* NiAu₆Zn (No. 123): r²SCAN ρλ along the worst axis 11.0 ×10⁻¹⁶ Ω m², current spin polarisation P 10 %
* ScAsO4·H2O (P-1): r²SCAN ⟨q_Bader⟩(Sc) 2.20 e, ⟨q_Bader⟩(H) 0.64 e, ⟨q_Bader⟩(As) 2.89 e, ⟨q_Bader⟩(O) -1.27 e
* Gd2GeO4(CO3) (P-1): r²SCAN E_above_hull 0.0 meV/atom, cohesion energy 6.30 eV per atom, mass density 6.26 g cm⁻³
* CaY₅ (No. 38): r²SCAN interstitial electron count per f.u. 0.07
* Cu₂HgSiTe₃Se (No. 8): r2SCAN + spin-orbit coupling (remark: The undoped crystal's own electrons and holes change the coefficient by 10 μV/K or more up to 10¹⁸ per cm³ at 300 K, up to 10¹⁹ at 600 K and up to 10²⁰ at 900 K, and the second set's often at heavier doping and lower temperature too. Those values, of which some even have their sign reversed, hang on the gap, and on giving electrons and holes the same relaxation time. r2SCAN usually makes a gap too narrow. HSE06 gives these bands a gap of 0.59 eV) relaxation-time-normalized conductivity at 300 K (undoped, third-highest principal value) 0.13 ×10¹⁸ per Ω m s, relaxation-time-normalized conductivity at 600 K (undoped, third-highest principal value) 0.74 ×10¹⁸ per Ω m s, relaxation-time-normalized conductivity at 900 K (undoped, third-highest principal value) 1.8 ×10¹⁸ per Ω m s
* GaSF (No. 156): r2SCAN+rVV10 bulk elastic modulus 39 GPa
* GaBAs₂ (No. 156), Cd_{Ga} center, substitution level 1/9: r2SCAN+D4 (remark: doubtful: it includes the strain energy of another functional's geometry) energy of substitution 1.23 eV
* NiAu₅ (No. 65): GGA-PBEsol frequency of the lowest Γ-point optical mode (negative values denote imaginary frequencies) 72.85 cm-1
* C₃₄H₂₄S₂ (No. 15): r2SCAN+D4 formation energy -0.01 eV per atom
* BiScS₂ (No. 1): r2SCAN+rVV10 shifted to the HSE06 gap calculated absorption onset relative to the band gap 0.60 eV, threshold energy for direct absorption of 10 per micrometer 2.22 eV, optical absorption coefficient for vertical transitions at a wavelength of 589 nm 8.7 per μm, ideal solar cell efficiency for a 0.5 μm thick absorber with direct absorption only 11.8 %
* MnFe₂CuN (No. 123): r²SCAN absorption cross section per unit volume of a small sphere in water from 400 to 700 nm 15 μm²/μm³, absorption cross section per unit volume of a small sphere in water from 700 to 1350 nm 6.3 μm²/μm³
* Sr₂Ag₃In₆ (10-10) (No. 189), 21.9 Å thick layer: SOGGA (remark: doubtful: it includes the strain energy of another functional's geometry) surface energy σ 0.76 J/m^2
* CaZn₃In (No. 67): r²SCAN bulk elastic modulus 59 GPa
* Zr₂InN (No. 166): HSE frequency of the lowest Γ-point optical mode (negative values denote imaginary frequencies) 90.62 cm-1
* Ni4Ag3In3 (P-3m1), Pb substituting for In (11-fold site), 1 in 9: GGA-PBEsol electronic density of states near the Fermi level (within about 0.4 eV) 0.582 states/eV per atom
* C₁₈H₆Mg₃O₁₂ (No. 148), electrons in the conduction band: r2SCAN + spin-orbit coupling 300 K Seebeck coefficient when doped to 1e+18 carriers per cubic centimeter -745 μV K⁻¹, 300 K Seebeck coefficient when doped to 1e+19 carriers per cubic centimeter -547 μV K⁻¹, 300 K Seebeck coefficient when doped to 1e+20 carriers per cubic centimeter -348 μV K⁻¹, 300 K Seebeck coefficient when doped to 1e+21 carriers per cubic centimeter -142 μV K⁻¹